Computed values

1. Ca4PtZn in C2/c: DFT-r2SCAN R at λ = 450 nm 61 %, R at λ = 550 nm 71 %, R at λ = 633 nm 71 %, R at λ = 650 nm 71 %
2. Ga$_{4}$AlInN$_{6}$ in Cmmm, +1.6% [001] uniaxial strain, lateral dimensions fixed: DFT-r2SCAN lowest zone-center optical phonon frequency (negative if imaginary) -101.6 cm-1
3. BaCuSi$_{2}$O$_{6}$ in I4$_{1}$/acd: DFT-r2SCAN in-plane (ab) hole effective mass 30 m_e
4. Ni$_{2}$Cu$_{3}$Al$_{3}$ in P-62m, (10-10) facet, 16.8 Å slab: MS-B86bl work function φ 4.49 eV
5. NaBa$_{3}$TaO$_{6}$ in R-3c, holes: r2SCAN + SOC (remark: The holes are so heavy that they may hop rather than move in bands, which the calculation assumes) maximum power factor divided by relaxation time at 300 K 13 ×10¹⁰ W/(m K² s), maximum power factor divided by relaxation time at 600 K 14 ×10¹⁰ W/(m K² s), maximum power factor divided by relaxation time at 900 K 13 ×10¹⁰ W/(m K² s)
6. Sc$_{3}$NbSn$_{2}$C$_{2}$ in P3m1: DFT-r2SCAN ρλ along the worst axis 49.2 ×10⁻¹⁶ Ω m²
7. SrRuIrP$_{2}$ in I-4m2: DFT-r2SCAN hyperbolic bandwidth 0.00 eV, mean imaginary part of the interband dielectric function from 800 to 2500 nm 9.6
8. Sr2La4Mg2RuO12 in I4/mmm: DFT-r2SCAN Bader volume averaged over Sr sites 15.8 Å3, Bader volume averaged over La sites 18.4 Å3, Bader volume averaged over Mg sites 4.1 Å3, Bader volume averaged over Ru sites 10.2 Å3, Bader volume averaged over O sites 13.4 Å3
9. bixbyite In$_{2}$O$_{3}$ in Ia-3, complex of an O vacancy and C incorporated on the O sublattice: DFT-HSE06 (remark: the host may rearrange around C_O–v_O(+4)) trap level E$_{t}$ − E$_{v}$ (4+/0) 2.16 eV, trap depth E$_{c}$ − E$_{t}$ (4+/0) 0.44 eV
10. Co2PuCl8 in P-1: r2SCAN+U+rVV10 shortest Co–Cl distance 2.42 angstrom, shortest Pu–Cl distance 2.61 angstrom
11. SrMg$_{2}$Au$_{2}$ in I4/mmm: DFT-r2SCAN λ$_{dip}$ (reflectance) 670 nm, reflectivity at the bottom of the spectral dip 68 %
12. Mg$_{3}$SeS$_{2}$ in Cc: DFT-r2SCAN k²_max (thickness-shear mode) 4.3 %, highest transverse thin-film piezoelectric coefficient e$_{31}$,f 0.28 C/m², highest figure of merit for piezoelectric energy harvesting 1.4 GPa
13. Ba$_{3}$InO in Pm-3m, (110) facet, half a layer of Ba termination above BaInO: r2SCAN+rVV10 Δz of surface Ba (positive away from the slab center) -0.35 angstrom
14. Y$_{5}$CuGa$_{4}$ in P4/mmm: DFT-r2SCAN E$_{form}$ -0.56 eV atom⁻¹
15. Gd3Si5 on Si(001), with segregated Sb: DFT-r2SCAN interface energy E$_{int}$ 1.06 J/m²
16. Hf3Sn2S8 in C2/m, 119Sn Mössbauer spectrum: DFT-r2SCAN tin isomer shift referenced to SnO$_{2}$ or CaSnO$_{3}$ 3.76 mm/s, ΔE$_{Q}$(Sn) 0.53 mm/s, V$_{zz}$(Sn) -6.13 ×10²¹ V/m², EFG asymmetry (Sn) 0.52
17. CSe2 in Pbcn: r2SCAN+D3(BJ) cell volume per atom 29.7 Å³ per atom
18. B$_{3}$N$_{2}$P in I-4m2: vdW-DF3-opt1 cell volume per atom 7.7 Å³ per atom
19. La2Pd4AgAs3 in P-4m2: DFT-r2SCAN L* (CIELAB colour) 72, CIE 1976 a* coordinate 2, b* value -2, chroma C* 2
20. Sr$_{2}$Pt$_{2}$O$_{7}$ in Fd-3m: DFT-r2SCAN (remark: metallic, and in good metals electrons carry most of the heat) B/G ratio 2.26, longitudinal sound velocity 5.66 km s⁻¹, transverse sound velocity 2.99 km s⁻¹, Debye-averaged speed of sound 3.34 km s⁻¹, T$_{D}$ 422 K, minimum lattice thermal conductivity κ$_{min}$ 1.2 W/(m·K)
21. AlW gate on a-ZrO$_{2}$: DFT-r2SCAN (remark: a learned potential made the glass) work function of the separated electrode 4.172 eV, unrelaxed work of separation 2.293 J/m²
22. In$_{3}$GaSb$_{4}$ in P-43m, (210) facet, Sb termination above 2 In and, on the other side, Sb termination above InGa: r2SCAN+rVV10 surface energy γ̄ (mean of top and bottom surfaces) 0.69 J/m², mean surface stress (f$_{xx}$ + f$_{yy}$)/2 (tension positive) 1.1 N/m
23. Al$_{2}$Se$_{3}$ in Cc, Mn incorporated on the Al sublattice, Wyckoff site 4a, x = 0.03, y = 0.25, z = 0.5: r2SCAN+rVV10 with HSE06 band edges spectral width of the emission at T = 300 K (e⁻ capture, initial q = 0) 0.28 eV
24. Ga$_{2}$Sn in P6$_{3}$/mmc: DFT-r2SCAN Drude plasma frequency 9.46 eV, √⟨v_F²⟩ 13.0 ×10⁵ m/s, ρ$_{0}$ × λ 7.45 ×10⁻¹⁶ Ω m², lowest free-carrier plasma energy 8.79 eV, maximum plasma energy ħω_p 9.78 eV, ρλ product along the best axis 7.07 ×10⁻¹⁶ Ω m²
25. Sr3Au4As2 in C2/m: r2SCAN+rVV10 imaginary part of the interband dielectric function at 0.5 eV 9.8, imaginary part of the interband dielectric function at 0.75 eV 6.6, imaginary part of the interband dielectric function at 1 eV 5.9, imaginary part of the interband dielectric function at 1.25 eV 5.4, imaginary part of the interband dielectric function at 1.5 eV 6.3, imaginary part of the interband dielectric function at 2 eV 15
26. Ba$_{6}$Zn$_{2}$CdIn$_{3}$ in Immm: DFT-r2SCAN near-Fermi-level density of states (DOS, window half-width ≈ 0.4 eV) 0.741 states/eV per atom
27. Ag$_{2}$MgGeS$_{4}$ in Pmn2$_{1}$: r2SCAN + SOC conductivity-to-relaxation-time ratio (undoped, a direction, 900 K) 0.00069 ×10¹⁸ per Ω m s, σ$_{b}$/τ (undoped, 900 K) 0.00044 ×10¹⁸ per Ω m s, ratio of c-axis electrical conductivity to relaxation time at 900 K without doping 0.00048 ×10¹⁸ per Ω m s
28. MgMoCl$_{6}$ in R-3: TM calculated energy gap 0.00 eV
29. Rb₂HgSnTe₄ in I-42m, tetragonal: r2SCAN+rVV10 formation energy relative to the convex hull 0.0 meV per atom, cohesive energy per atom 2.69 eV atom⁻¹, calculated density 5.80 g/cm3, E$_{form}$ (SOC) -0.706 eV atom⁻¹
30. MnTeSe$_{4}$ in C2/m, for T = 300 K: r2SCAN+rVV10 frequency below which phonons contribute 50% of κ$_{L}$ in 100 nm grains 57 cm-1, frequency below which phonons contribute 90% of κ$_{L}$ in 100 nm grains 130 cm-1
31. Na3MnCr3O8 in R-3m: r2SCAN+U magnetic moment 0.00 Bohr magnetons per atom
32. CrCoGe in P63/mmc: DFT-HSE06 lowest zone-center optical phonon frequency (negative if imaginary) 81.43 cm-1